compound, symmetry, method, result
Mo2Ni3Pt3, #71, r2SCAN meta-GGA, average Bader volume of Mo 12.9 Å3; average Bader volume of Ni 10.6 Å3; average Bader volume of Pt 17.0 Å3
KTmSe2, #166, r²SCAN+rVV10, average Bader volume of K 21.0 Å3; average Bader volume of Tm 15.2 Å3; average Bader volume of Se 37.1 Å3
MgTa2Ir2, #127, r2SCAN meta-GGA, average Bader volume of Mg 6.6 Å3; average Bader volume of Ta 15.2 Å3; average Bader volume of Ir 24.3 Å3
Ca6Rh2N, #14, r2SCAN meta-GGA, average Bader volume of Ca 16.8 Å3; average Bader volume of Rh 52.7 Å3; average Bader volume of N 19.6 Å3
Ti3Co2In3, #189, r2SCAN meta-GGA, average Bader volume of Ti 11.2 Å3; average Bader volume of Co 17.4 Å3; average Bader volume of In 21.6 Å3
CaPd3Bi, #74, r2SCAN meta-GGA, average Bader volume of Ca 13.9 Å3; average Bader volume of Pd 20.8 Å3; average Bader volume of Bi 26.3 Å3
LiV2O5, Pnma, r²SCAN+U, average Bader volume of Li 3.3 Å3; average Bader volume of V 7.3 Å3; average Bader volume of O 14.9 Å3
CsAgLaBr6, C2, r²SCAN+rVV10, average Bader volume of Cs 39.9 Å3; average Bader volume of Ag 18.7 Å3; average Bader volume of La 22.3 Å3; average Bader volume of Br 40.5 Å3
Ca2Cu3ZnSi4, #115, r2SCAN meta-GGA, average Bader volume of Ca 12.9 Å3; average Bader volume of Cu 15.6 Å3; average Bader volume of Zn 14.7 Å3; average Bader volume of Si 18.8 Å3
Ba6Mg5Ag, Cmmm, r2SCAN meta-GGA, average Bader volume of Ba 35.7 Å3; average Bader volume of Mg 45.6 Å3; average Bader volume of Ag 44.7 Å3
BaGa2, #74, r2SCAN meta-GGA, average Bader volume of Ba 27.3 Å3; average Bader volume of Ga 25.1 Å3
ScMg5Ag4, #123, r2SCAN meta-GGA, average Bader volume of Sc 19.5 Å3; average Bader volume of Mg 9.9 Å3; average Bader volume of Ag 30.6 Å3
HfNb2In, #44, r2SCAN meta-GGA, average Bader volume of Hf 16.9 Å3; average Bader volume of Nb 19.8 Å3; average Bader volume of In 22.4 Å3
Y2Zr8O19, #115, r2SCAN meta-GGA, average Bader volume of Y 13.3 Å3; average Bader volume of Zr 9.8 Å3; average Bader volume of O 12.4 Å3
La3GeP, Pmmn, r²SCAN+rVV10, average Bader volume of La 26.1 Å3; average Bader volume of Ge 38.2 Å3; average Bader volume of P 30.8 Å3
V4PtGa, Cmc21, r2SCAN meta-GGA, average Bader volume of V 11.7 Å3; average Bader volume of Pt 20.6 Å3; average Bader volume of Ga 14.9 Å3
Cs2KHfOF5, #107, r2SCAN meta-GGA, average Bader volume of Cs 35.2 Å3; average Bader volume of K 18.4 Å3; average Bader volume of Hf 10.1 Å3; average Bader volume of O 18.9 Å3; average Bader volume of F 16.3 Å3
Y3ScS6, #148, r2SCAN meta-GGA, average Bader volume of Y 15.1 Å3; average Bader volume of Sc 10.0 Å3; average Bader volume of S 31.7 Å3
AgAuF3, #59, r2SCAN meta-GGA, average Bader volume of Ag 19.5 Å3; average Bader volume of Au 17.3 Å3; average Bader volume of F 12.6 Å3
BaAg2SiSe3S, #1, r²SCAN+rVV10, average Bader volume of Ag 21.8 Å3; average Bader volume of Ba 26.7 Å3; average Bader volume of Si 7.5 Å3; average Bader volume of Se 31.3 Å3; average Bader volume of S 28.2 Å3
MoRh6Ga, #123, r2SCAN meta-GGA, average Bader volume of Mo 12.2 Å3; average Bader volume of Rh 14.7 Å3; average Bader volume of Ga 11.2 Å3
Hg3Se2Cl2, #199, r²SCAN+rVV10, average Bader volume of Hg 23.5 Å3; average Bader volume of Se 29.6 Å3; average Bader volume of Cl 28.0 Å3
Ba4GaSb, Pnma, r2SCAN meta-GGA, average Bader volume of Ba 34.9 Å3; average Bader volume of Ga 56.1 Å3; average Bader volume of Sb 58.8 Å3
Ir2InGa2, I4/mmm, r2SCAN meta-GGA, average Bader volume of Ir 21.3 Å3; average Bader volume of In 16.6 Å3; average Bader volume of Ga 11.9 Å3